Within vdW-DF-cx, Sn3VS8 [P3m1, no. 156] (remark: another spin order may be lower) is found to have a net magnetic moment of 1.04 μB per formula unit.
Within r2SCAN, Al3AuHf2 [R-3m, no. 166] is found to have a magnetic moment per formula unit of 0.65 μB.
Mn8CaBaAs4 [P2/m, no. 10] was studied in r²SCAN+rVV10 (remark: doubtful: the cells may be in different spin or electronic states, so their differences needn't come from the stated change; another spin order may be lower), where its net moment equals 33.03 μB/formula unit.
AlCu2OsSi [I4mm, no. 107] was studied in r2SCAN, where its magnetic moment per formula unit equals 0.00 μB.